First-principles data

Ba3Fe2O6 (1 0 3) (I4/mmm), top layer Ba, then O by r2SCAN+U → outward relaxation of surface Ba atoms relative to the slab center -0.28 angstrom
beta-Mn2V2O7 (1 1 0), top layer O, then O and Mn by r2SCAN+U → outward relaxation of surface O atoms relative to the slab center 0.06 angstrom
L12 ZrPt3 (1 1 1) (Pm-3m), top layer ZrPt3, then ZrPt3 by r²SCAN → outward relaxation of surface Zr atoms relative to the slab center -0.07 angstrom, outward relaxation of surface Pt atoms relative to the slab center -0.01 angstrom
Ni2In-type MnNiGe (10-10), top layer half a plane of Mn, then NiGe by r²SCAN → outward relaxation of surface Mn atoms relative to the slab center -0.23 angstrom
HoB2 (10-10) (P6/mmm), top layer half a plane of Ho, then B by r²SCAN → outward relaxation of surface Ho atoms relative to the slab center -0.01 angstrom
SrCu2Si (10-11) (R-3m), top layer half a plane of Sr, then Cu by r²SCAN → outward relaxation of surface Sr atoms relative to the slab center -0.11 angstrom
Cu2Mn3O8 (1 1 0) (C2/m), top layer O, then O and Cu by r2SCAN+U → outward relaxation of surface O atoms relative to the slab center 0.10 angstrom
Tc2P3 (0 0 1) (C2/m), top layer TcP, then P by r²SCAN → outward relaxation of surface Tc atoms relative to the slab center -0.14 angstrom, outward relaxation of surface P atoms relative to the slab center 0.04 angstrom
BaZnCl4 (Pbcn), (010) surface, ending in 2 Cl over Zn by r2SCAN+rVV10 → outward relaxation of surface Cl atoms relative to the slab center 0.03 angstrom
LaSb2 (1 1 0) (Cmce), top layer LaSb (out of LaSb2), then Sb (out of LaSb2) and LaSb2 by r2SCAN+rVV10 → outward relaxation of surface La atoms relative to the slab center -0.25 angstrom, outward relaxation of surface Sb atoms relative to the slab center -0.13 angstrom
HfTaN (P4/nmm), (101) surface, ending in Hf over Ta by r²SCAN → outward relaxation of surface Hf atoms relative to the slab center -0.26 angstrom
Sc3MgIn2 (C2/m), (11-4) surface, ending in Sc3MgIn2 over Sc3MgIn2 by r²SCAN → outward relaxation of surface Mg atoms relative to the slab center 0.13 angstrom
cotunnite-type CaH2 (Pnma), (100) surface, ending in H over H and Ca by r²SCAN → outward relaxation of surface H atoms relative to the slab center -0.28 angstrom
Mg13Co (C2/m), (100) surface, ending in Mg over 2 Mg by r²SCAN → outward relaxation of surface Mg atoms relative to the slab center -0.11 angstrom
CrSiF6 (P-1), (10-1) surface, ending in F over F and F by r2SCAN+U → outward relaxation of surface F atoms relative to the slab center 0.07 angstrom
Pb(AsF6)F (1 0 1) (P-1), top layer F, then half a plane of F, half a plane of F, AsF, F and F by r2SCAN+rVV10 → outward relaxation of surface F atoms relative to the slab center 0.09 angstrom
WGe2 (0 0 1) (I4/mmm), top layer Ge, then W by r²SCAN → outward relaxation of surface Ge atoms relative to the slab center 0.04 angstrom
Mg7Zr (I4/mmm), (103) surface, ending in half a plane of Mg over Mg and Mg by r²SCAN → outward relaxation of surface Mg atoms relative to the slab center -0.19 angstrom
ordered Hf0.25Zr0.75O2 (1 0 -2) (P-1), top layer 4 O, then 2 O by r²SCAN → outward relaxation of surface O atoms relative to the slab center -0.09 angstrom
SrMoSiO5 (C2/c), (100) surface, ending in O over O and SrMoSiO by r2SCAN+U → outward relaxation of surface O atoms relative to the slab center -0.18 angstrom
BaFe2(P2O7)2 (0 0 1) (P-1), top layer half a plane of Ba, then O by r2SCAN+U → outward relaxation of surface Ba atoms relative to the slab center -0.68 angstrom
Nb2RuPtSn2 (I-42d), (101) surface, ending in half a plane of NbSn over Pt, NbSn and Ru by r²SCAN → outward relaxation of surface Nb atoms relative to the slab center -0.23 angstrom, outward relaxation of surface Sn atoms relative to the slab center 0.03 angstrom
Sr3Al2Bi4 (1 0 0) (C2/c), top layer half a plane of Sr, then Bi by r2SCAN+rVV10 → outward relaxation of surface Sr atoms relative to the slab center -0.32 angstrom
BaSr3Ti4O12 (1 0 1) (P4/mmm), top layer half a plane of BaO, then TiO2 by r²SCAN → outward relaxation of surface O atoms relative to the slab center -0.20 angstrom, outward relaxation of surface Ba atoms relative to the slab center -0.02 angstrom